Calculated properties

wurtzite-derived Zn2PN3 by r2SCAN+rVV10 → shear modulus 104 GPa, Young's modulus (Y) 266 GPa
Y5Sc4Ir4 (I4/m) by r2SCAN → shear modulus 16.9 GPa, Young's modulus (Y) 47.8 GPa, negative ratio of transverse to axial strain 0.41, volumetric mass density 7.84 g/cm³, inverse volume compressibility 87.6 GPa, universal anisotropy factor A_U 0.85
orthorhombic TiNb3C4 (#65) by r2SCAN → shear modulus 212 GPa, Young's modulus (Y) 515 GPa, negative ratio of transverse to axial strain 0.21, volumetric mass density 7.08 g/cm³, inverse volume compressibility 301 GPa, universal anisotropy factor A_U 0.12
cubic MoSeCl (#216) by r2SCAN+rVV10 → shear modulus 42 GPa, Young's modulus (Y) 104 GPa
orthorhombic Ni2TaBO6 (#62) by r2SCAN+U → shear modulus 95 GPa, Young's modulus (Y) 246 GPa
NaLaSb (P63/mmc) by r2SCAN → shear modulus 14 GPa, Young's modulus (Y) 39 GPa
ScAl3 (P63/mmc) by r2SCAN → shear modulus 74.0 GPa, Young's modulus (Y) 175 GPa, negative ratio of transverse to axial strain 0.18, volumetric mass density 3.06 g/cm³, inverse volume compressibility 92.2 GPa, universal anisotropy factor A_U 0.05; vs expt.: ScAl3 (L1_2, Pm-3m): shear modulus = 68 GPa (298 K), Young's modulus = 166 GPa (298 K), Poisson's ratio = 0.22 (298 K), bulk modulus = 99 GPa (298 K); ScAl3 (Pm-3m): density = 3.032 g/cm³ (X-ray density)
Ba4Zr3TiO12 (P4/mmm) by r2SCAN → shear modulus 104 GPa, Young's modulus (Y) 258 GPa
triclinic Fe2GeO5 (#2) by r2SCAN+U → shear modulus 75 GPa, Young's modulus (Y) 191 GPa
tetragonal silver gallium telluride (AgGaTe2) (#122) by r2SCAN → shear modulus 18 GPa, Young's modulus (Y) 47 GPa
tetragonal Mg2SiSb2Te (#119) by r2SCAN+rVV10 → shear modulus 16 GPa, Young's modulus (Y) 44 GPa
orthorhombic ScNbIr2Sb2 (#31) by r2SCAN → shear modulus 73.6 GPa, Young's modulus (Y) 191 GPa, negative ratio of transverse to axial strain 0.30, volumetric mass density 10.4 g/cm³, inverse volume compressibility 160 GPa, universal anisotropy factor A_U 0.03